{"formula": "tetragonal indium orthovanadate", "sg": "I41/amd, #141", "xc": "DFT (r2SCAN)", "cell volume (Z = 4) [Å³]": 293.3, "volume per atom [Å³]": 12.22}
{"formula": "monoclinic Sr6Sb2AsP", "sg": "P21/c, #14", "xc": "r²SCAN+rVV10", "unit cell volume [Å³]": 735.4, "number of atoms in the cell": 20}
{"formula": "rhombohedral HgCd3S2Se2", "sg": "R3m, #160", "xc": "DFT-PBEsol", "volume of the unit cell (hexagonal axes) [Å³]": 637.1, "number of formula units Z": 3}
{"formula": "half-Heusler MgNiSb", "sg": "F-43m, #216", "xc": "DFT (r2SCAN)", "unit-cell volume (Z = 4) [Å³]": 219.6}
{"formula": "trigonal Bi5SbSe4Te5", "sg": "P3m1, #156", "xc": "GFN1-xTB (tight binding)", "unit cell volume [Å³]": 422.3, "number of atoms in the cell": 15}
{"formula": "hexagonal K2NaBi", "sg": "P63/mmc, #194", "xc": "r²SCAN+D3(BJ)-ATM", "unit cell volume (Z = 2) [Å³]": 307.9}
{"formula": "orthorhombic ZrSnS3", "sg": "Pnma, #62", "xc": "DFT-PBE", "conventional cell volume [Å³]": 509.6, "number of atoms in the cell": 20}
{"formula": "orthorhombic indium orthotantalate", "sg": "Cmmm, #65", "xc": "DFT-PBEsol", "unit cell volume [Å³]": 147.8, "number of atoms in the cell": 12}
{"formula": "CaY6ThC10", "sg": "Pm", "xc": "DFT (r2SCAN)", "unit cell volume (36 atoms) [Å³]": 593.6}
{"formula": "monoclinic MnGa4O8", "sg": "C2/m, #12", "xc": "DFT (r2SCAN)", "cell volume V (Z = 2) [Å³]": 281.8}
{"formula": "B20 cobalt monosilicide", "sg": "P213, #198", "xc": "PET-OMat-S (machine-learned potential)", "unit cell volume (8 atoms) [Å³]": 86.88, "volume per atom [Å³]": 10.86}
{"formula": "cubic perovskite potassium trifluoronickelate", "xc": "PBEsol, at 300 K with vibrations, on the crystal relaxed again in that", "unit-cell volume (Z = 1) [Å³]": 64.15, "volume per atom [Å³]": 12.83}